At the r2SCAN level, Zn₃Ni₂Si (Fd3̄m) shows a maximum phonon energy of 56 meV. According to PBEsol on HSE06 bands + spin-orbit coupling, electrons in Ge₂SeS (P2₁/m) has a maximum phonon energy of 38 meV. According to r2SCAN, Al₂Ca₃Si₂ (Immm) has a maximum phonon energy of 53 meV. At the r2SCAN level, Ti3ZnC (Pm-3m) shows a maximum phonon energy of 88 meV. According to r2SCAN, ErCoC2 (Amm2) has a maximum phonon energy of 170 meV. According to PBEsol + spin-orbit coupling, Sc3PtZn2 (P-3m1) has a maximum phonon energy of 34 meV. At the r2SCAN level, SnGaSr (P6₃/mmc) shows a maximum phonon energy of 25 meV. According to PBEsol on HSE06 bands + spin-orbit coupling, electrons in Cu₂SrO₂ (I4₁/amd) has a maximum phonon energy of 80 meV. According to PBEsol + spin-orbit coupling, BiPdMg (F4̄3m) has a maximum phonon energy of 26 meV. According to r2SCAN, GaZnEr (P6₃mc) has a maximum phonon energy of 28 meV. At the r2SCAN level, cubic thulium dihydride shows a maximum phonon energy of 150 meV.